formula; space group; functional; result
Sc5Ni4Ge4Si2; Immm, no. 71; r2SCAN; "shortest Ni–Si bond length 2.32 angstrom; shortest Ni–Ge bond length 2.36 angstrom; shortest Sc–Si bond length 2.66 angstrom; shortest Sc–Ge bond length 2.67 angstrom"
Ti4Ni4Si7; I4/mmm, no. 139; r2SCAN; "shortest Ni–Si bond length 2.31 angstrom; first-neighbor distance r(Si–Si) 2.34 angstrom; shortest Ti–Si bond length 2.57 angstrom"
AlSiAsS; P3m1, no. 156; r2SCAN+rVV10; "shortest Al–S bond length 2.32 angstrom; shortest Si–As bond length 2.37 angstrom"
CoPd12Cu3; P4/mmm, no. 123; r2SCAN; "shortest Co–Pd bond length 2.71 angstrom; shortest Pd–Cu bond length 2.71 angstrom; first-neighbor distance r(Pd–Pd) 2.71 angstrom"